Simulation summary

HSE06 hybrid DFT run on ZnNiO₂ (101̄1) surface [R3̄m, rhombohedral], terminated by half a plane of Zn, with O beneath, from the bulk band edges finished: surface ionization energy = 5.27 eV
r²SCAN+rVV10 run on CsCuS₄ (010) surface [P2₁2₁2₁, orthorhombic], S-terminated, with CuS beneath, from the bulk band edges finished: surface ionization energy = 5.01 eV
r²SCAN+U run on MgV4O10·4H2O [P-1], (101) surface, ending in OH over H, from the bulk band edges finished: surface ionization energy = 5.76 eV
HSE06 hybrid DFT run on strontium gallium tantalate (110) surface [I4/m, tetragonal], O-terminated, with GaTaO₂ beneath, from the bulk band edges finished: surface ionization energy = 7.17 eV